Calculated properties

Compound & Symmetry & Theory & Remark & Result \\
\hline
HgLiSBr & P3m1, #156 & PET-OMat-S (machine-learned potential) & - & conventional cell volume (4 atoms) 107.4 Å³ \\
Mo3WTa2C6 & Cm, #8 & PET-OMat-S (machine-learned potential) & - & conventional cell volume 258.6 Å³; number of formula units Z 2 \\
InSb (indium antimonide) & - & r2SCAN+rVV10 & - & conventional cell volume 277.1 Å³; number of formula units Z 4 \\
zinc-blende boron phosphide & F-43m, #216 & GFN1-xTB (tight binding) & - & conventional cell volume (8 atoms) 95.75 Å³ \\
NbS2Cl2 & C2/m, #12 & revTPSS & it relaxed far from the starting structure & conventional cell volume (Z = 4) 575.4 Å³; volume per atom 28.77 Å³ \\
NpTl2Br2Cl4 & C2/m, #12 & r2SCAN+U & - & conventional cell volume (Z = 2) 592.6 Å³ \\
La3ZnIn3 & C2/m & r²SCAN & - & conventional cell volume 833.3 Å³; number of formula units Z 4 \\
CdCa5O6 & C2/m, #12 & r²SCAN & - & conventional cell volume 326.9 Å³; number of formula units Z 2 \\
Pb4Ni4Pr3 & Immm, #71 & GGA-PBE & - & conventional cell volume 495.7 Å³; number of atoms in the cell 22; volume per atom 22.53 Å³ \\
Zr2Rh2O7 & Fd-3m, #227 & r²SCAN & - & conventional cell volume 961.0 Å³; number of atoms in the cell 88; volume per atom 10.92 Å³ \\
Ga2NaKBr8 & R-3, #148 & r2SCAN+rVV10 & - & conventional cell volume (hexagonal axes) 1120 Å³; number of formula units Z 3 \\
HfLaSr2O6 & C2/m, #12 & MACE-MPA-0 (machine-learned potential) & - & conventional cell volume (20 atoms) 321.0 Å³ \\
Ga2Te3 (gallium(III) telluride) & Imm2, #44 & r²SCAN & - & conventional cell volume (10 atoms) 322.8 Å³ \\
Al3Be2As3I4 & C2221, #20 & r2SCAN+rVV10 & - & conventional cell volume 1304 Å³; number of atoms in the cell 48 \\
Fe2Gd2I & P63/mmc, #194 & r²SCAN & - & conventional cell volume 247.6 Å³; number of atoms in the cell 10 \\
Cs4Br3I & Cmmm & LC-ωPBE & - & conventional cell volume 825.9 Å³; number of formula units Z 2 \\
GaRh5Mg2B2 & P4/mbm, #127 & r²SCAN & - & conventional cell volume (Z = 2) 253.4 Å³ \\
Ni2Y2SiTe & R3m, #160 & PET-OMat-S+D3(BJ) (machine-learned potential) & - & conventional cell volume (hexagonal axes, Z = 3) 347.5 Å³ \\
Y3Ge5 & Fdd2 & r²SCAN & - & conventional cell volume 1377 Å³; number of atoms in the cell 64 \\
Zn2Co2AgAu2 & C2/m, #12 & HSE & doubtful: it relaxed to a cell whose proportions differ from the given one's by over 8% & conventional cell volume 214.9 Å³; number of atoms in the cell 14; volume per atom 15.35 Å³ \\
C9H6FNO3Se & P-1, #2 & r2SCAN+D3(BJ) & - & conventional cell volume (42 atoms) 449.6 Å³; volume per atom 10.71 Å³ \\
SnPtRh & Pnma, #62 & r²SCAN & - & conventional cell volume 197.6 Å³; number of formula units Z 4 \\
AlIn4P4Sb & Imm2, #44 & CHGNet 0.3.0 (machine-learned potential) & - & conventional cell volume 531.7 Å³; number of formula units Z 2 \\
WTa & Cmmm, #65 & r²SCAN & - & conventional cell volume 67.50 Å³; number of formula units Z 2 \\
Al3InNP3 & Cm & r²SCAN & - & conventional cell volume 301.8 Å³; number of formula units Z 2 \\
Fe2LaAsN & Cmcm, #63 & PET-OMat-S (machine-learned potential) & - & conventional cell volume (Z = 4) 294.1 Å³ \\
PbSiC2 & P-4m2 & GGA-PBEsol & - & conventional cell volume 54.86 Å³; number of formula units Z 1; volume per atom 13.71 Å³ \\
Al3BP3Sb & Amm2, #38 & LAK & - & conventional cell volume (Z = 2) 327.4 Å³ \\
SiGe & P-4m2, #115 & r2SCAN-L & - & conventional cell volume 171.0 Å³; number of formula units Z 4; volume per atom 21.37 Å³ \\
ZrTaN2 & Pmma & TM & - & conventional cell volume 89.87 Å³; number of formula units Z 2 \\
β-diantimony tetroxide & - & GGA-PBEsol & - & conventional cell volume 308.5 Å³; number of atoms in the cell 24 \\
InRhO4 & P21/c, #14 & SevenNet-l3i5 (machine-learned potential) & - & conventional cell volume 142.7 Å³; number of formula units Z 2; volume per atom 11.89 Å³ \\